{"compound": "InYSe2", "space_group": "R-3m", "method": "PET-OMat-S (machine-learned potential)", "lowest optical phonon at the zone centre (negative if imaginary) [cm⁻¹]": 43.95}
{"compound": "MoB2", "space_group": "P63/mmc", "system": "spin-orbit: if heavy", "method": "phonons alone in r2SCAN, at 300 K", "phonon-limited resistivity at 300 K in r2SCAN, with any correction for spin-orbit coupling [μΩ cm]": 13.68, "mean free path of electrons at 300 K in r2SCAN, with any correction for spin-orbit coupling [nm]": 17.1}
{"compound": "YMg5Ca2(100) slab", "space_group": "I4/mmm", "system": "13.3 Å film", "method": "r2SCAN+D3(BJ)-ATM", "surface energy [J/m2]": 0.83}
{"compound": "Sc(0001) on Ti5Si3(10−10) (Mn5Si3 structure)", "method": "r2SCAN+rVV10", "work of separation [J/m²]": 3.25, "work of adhesion (at most twice the metal's surface energy) [J/m²]": 3.00, "contact angle [degrees]": 0, "spacing [Å]": 2.04}
{"compound": "ScAg2Cs3Cl8", "space_group": "P-3m1", "method": "r2SCAN+rVV10", "electron mass (in the ab plane) [m_e]": 13}
{"compound": "Ag3Au4Ge", "space_group": "I4/mmm", "method": "DFT (r2SCAN)", "resistivity times mean free path along worst axis [×10⁻¹⁶ Ω m²]": 17.5}
{"compound": "As3S3O2", "space_group": "I4/mmm", "method": "r2SCAN+D3(BJ)", "density [g/cm³]": 4.611, "mean distance to the nearest neighbour [Å]": 2.186, "lattice constant a [Å]": 3.577, "lattice constant c [Å]": 39.75, "mean distance from the As site to its first shell of neighbours [Å]": 2.260}
{"compound": "CaSrS2", "space_group": "P4/mmm", "method": "r2SCAN+rVV10", "bulk modulus [GPa]": 58}
{"compound": "Cu9P8O32", "space_group": "P-1", "method": "DFT (r2SCAN)", "nearest neighbours (P–O) [Å]": 1.50, "nearest neighbours (Cu–O) [Å]": 1.82}
{"compound": "C2H6BaN8O4", "space_group": "C2/c", "system": "electrons", "method": "HSE06+SOC", "Seebeck coefficient at 600 K (doping 1e+18 per cm³) [μV/K]": -755, "Seebeck coefficient at 600 K (doping 1e+19 per cm³) [μV/K]": -556, "Seebeck coefficient at 600 K (doping 1e+20 per cm³) [μV/K]": -358, "Seebeck coefficient at 600 K (doping 1e+21 per cm³) [μV/K]": -154}
{"compound": "ZnGdSi3(112) slab", "space_group": "I4mm", "method": "r2SCAN+rVV10", "surface energy [J/m2]": 0.88}
{"compound": "Zn2Cd3BeTe6", "space_group": "P1", "system": "neutral cadmium antisite on the tellurium site (site 4 of 6), 24-atom cell, from the pure elements", "method": "DFT (r2SCAN)", "remark": "doubtful: it includes the strain energy of another functional's geometry", "formation energy [eV]": 3.27}
{"compound": "Bi4Mg5Ba", "space_group": "P-3m1", "system": "praseodymium at the barium position", "method": "r2SCAN+rVV10 with HSE06 band edges", "remark": "4f levels left out", "transition level above valence band (+1/0) [eV]": 0.58, "transition level below conduction band (+1/0) [eV]": 0.01}
{"compound": "Ga3ZnLa3", "space_group": "C2/m", "method": "DFT (r2SCAN)", "electrons per atom (filled shells, La 5d)": 2.1, "band centre from the Fermi level (filled shells, La 5d) [eV]": -1.66, "electrons per atom (filled shells, La 4f)": 0.1, "band centre from the Fermi level (filled shells, La 4f) [eV]": -1.04, "electrons per atom (filled shells, Zn 3d)": 9.9, "band centre from the Fermi level (filled shells, Zn 3d) [eV]": -7.25}
{"compound": "Cu3Te2", "space_group": "P4mm", "method": "DFT (r2SCAN)", "electrons per atom (filled shells, Cu 3d)": 9.8, "band centre from the Fermi level (filled shells, Cu 3d) [eV]": -2.98, "electrons per atom (filled shells, Te 5s)": 1.9, "band centre from the Fermi level (filled shells, Te 5s) [eV]": -11.79, "electrons per atom (filled shells, Te 5p)": 4.6, "band centre from the Fermi level (filled shells, Te 5p) [eV]": -3.54}
{"compound": "RuTaBa2O6", "space_group": "P4/mmm", "method": "DFT (r2SCAN)", "density of states within about 0.4 eV of the Fermi level [states/eV per atom]": 0.157, "spin polarisation near the Fermi level [%]": -48.08, "largest spin moment on one atom [μB]": 0.652}
{"compound": "Rh3MnHf4", "space_group": "P4/mmm", "system": "+2.4% uniaxial strain along [110]", "method": "hybrid DFT (HSE06)", "calculated band gap [eV]": 0.00}
{"compound": "Bi2Pd3Sb2", "space_group": "C2/m", "method": "hybrid DFT (HSE06)", "calculated band gap [eV]": 0.00}
{"compound": "Nb3Te", "space_group": "Pm-3n", "method": "PET-OMAD-S (machine-learned potential)", "volume [Å³/atom]": 17.9}
{"compound": "non-crystalline AlHfOx (Al:Hf = 65:35)", "method": "DFT (r2SCAN)", "remark": "a learned potential made the glass", "static dielectric constant": 12.325}
{"compound": "CuPS4", "space_group": "C2/c", "method": "r2SCAN and r2SCAN+rVV10", "electronic permittivity": 6.42, "ionic permittivity": 1.71, "refractive index": 2.53, "birefringence": 1.065, "reflectance below the gap": 0.188, "electronic polarisability [Å³ per formula unit]": 22.2}
{"compound": "Ti6Cr6Ge5Sb", "space_group": "P-62m", "system": "double counting: fixed, kelvin: 600", "method": "PBEsol+DMFT at 600 K with a fixed double counting", "magnetic ions' share of the states at the poorer edge of the gap by DMFT, taken as 0 if there is no gap or a wide band sets it [%]": 0.00}
{"compound": "NiMgLa2Ca", "space_group": "P4/mmm", "method": "DFT (r2SCAN)", "absorption of a small sphere in water (400 to 700 nm) [μm²/μm³]": 26, "absorption of a small sphere in water (700 to 1350 nm) [μm²/μm³]": 6.7}
{"compound": "AgH4C2N3Te2", "space_group": "P21/c", "method": "vdW-DF3-opt1", "remark": "doubtful: it includes the strain energy of another functional's geometry", "formation energy [eV/atom]": 0.02}